Calculated properties

Ni4Cu2Zn (space group C2/m) by r2SCAN => bulk modulus B0 188 GPa
HfTiTe6 (space group Pm) by r2SCAN+rVV10 => bulk modulus B0 33 GPa
Ca2RuSbO6 (space group P21/c) by r2SCAN => bulk modulus B0 173 GPa
BaCu2Al (space group C2/m) by r2SCAN => bulk modulus B0 55 GPa
Hf4GaSnC2 (space group P-6m2) by r2SCAN => bulk modulus B0 150 GPa
Ta2Nb5Pd (space group I4/mmm) by r2SCAN => bulk modulus B0 192 GPa
LaNiCuGe2 (space group P4/nmm) by r2SCAN => bulk modulus B0 112 GPa
potassium fluoroselenite (space group P21/m) by r2SCAN => bulk modulus B0 21 GPa
SmMn2Ge2 (space group I4/mmm) by r2SCAN => bulk modulus B0 84 GPa
CaLaSn6 (space group P4/mmm) by r2SCAN => bulk modulus B0 54 GPa
Au3Ag7 (space group C2/m) by EAM (force field) => bulk modulus B0 117 GPa
Rb2K3IrO6 (space group C2/m) by r2SCAN => bulk modulus B0 36 GPa